When LiMnTc2O6 (R3) is calculated with r2SCAN+U, the magnetic moment is 4.0 μB per formula unit. We ran DFT-r2SCAN on FeAg3Na3O4 (P63mc) and found that its magnetic moment is 0.00 μB per formula unit. When NbCs2SeBr5 (I4mm) is calculated with HSE06+D3, the total magnetic moment is 0.00 μB/formula unit. We ran AM05 on InVTi (I4mm) (remark: another spin order may be lower) and found that its total magnetic moment per formula unit is 0.95 μB. When MnAs (P63/mmc) is calculated with rSCAN, the total spin moment per formula unit is 3.14 μB. When caesium manganese bromide (P63/mmc) is calculated with DFT-PBEsol (remark: not the ground state), the magnetic moment is 5.0 μB per formula unit. We ran DFT-r2SCAN on Fe3N2S (Cc) and found that its magnetic moment per formula unit is 0.00 μB. We ran DFT-PBEsol on PdSnS (P213) and found that its net moment per formula unit is 0.00 μB.